r2SCAN+U predicts that Mn3CrO8 in P63mc, #186 has an energy above hull of 63 meV/atom and a density of 4.71 g/cm³.

r2SCAN gives NH4KI2 in I41/amd, #141 an energy above hull of 17 meV/atom, a cohesive energy of 2.96 eV/atom, a density of 2.78 g/cm³ and a formation energy with spin-orbit coupling of -0.764 eV/atom.

r2SCAN gives K6Pb2O5 in P-1, #2 an energy above hull of 0.0 meV/atom, a cohesive energy of 3.31 eV/atom, a density of 4.09 g/cm³ and a formation energy with spin-orbit coupling of -1.370 eV/atom.

r2SCAN gives ZnS in R3m, #160 an energy above hull of 0.0 meV/atom, a cohesive energy of 3.19 eV/atom and a density of 4.13 g/cm³. Experiment gives ZnS (phase not stated) a density of 4 g/cm³ (powder, typical pigment grade). Experiment gives ZnS (β, F-43m) a cohesive energy of 3.17 eV per atom (298 K).